DFT (r2SCAN) gives Ti2MnCoPt2Ga2 (space group P-4m2) a zz component of the Ti electric-field-gradient tensor in its principal axis system of -0.71 ×10²¹ V/m², an EFG asymmetry parameter η at the Ti site of 0.27, a magnitude of e²qQ/h at the Ti site of 4.25 MHz, a Ti NQR frequency ν_NQR (highest line) of 0.905 MHz and an EFG asymmetry parameter η at the Mn site of 0.00. r2SCAN+rVV10 predicts that melt-quenched amorphous Se₅₅Sb₂₅Ge₁₀S₁₀ (remark: a learned potential made the glass) has a constant-volume specific heat (harmonic approximation, 500 K) of 0.290 J g⁻¹ K⁻¹ and a constant-volume specific heat (harmonic approximation, 600 K) of 0.292 J g⁻¹ K⁻¹. r2SCAN+rVV10 predicts that orthorhombic Ag₃TaTe₂Se₂ (space group Cmm2, orthorhombic) has an electron density-of-states effective mass of 1.3 m₀, an electron effective density of states (Nc) at 300 K of 3.9e+19 cm⁻³, a gap to the next-higher conduction band of 0.42 eV, an effective hole mass of 0.56 m₀, a density of states effective mass of holes of 0.57 m₀ and a 300 K effective density of valence-band states N_V of 1.1e+19 cm⁻³. r2SCAN with spin–orbit coupling predicts that n-type carriers in orthorhombic ordered In₁.₅Al₀.₅F₃ (space group Fmmm, orthorhombic) has a peak τ-scaled power factor σS²/τ at 300 K of 22 ×10¹⁰ W/(m K² s), a peak τ-scaled power factor σS²/τ at 600 K of 50 ×10¹⁰ W/(m K² s) and a peak τ-scaled power factor σS²/τ at 900 K of 75 ×10¹⁰ W/(m K² s).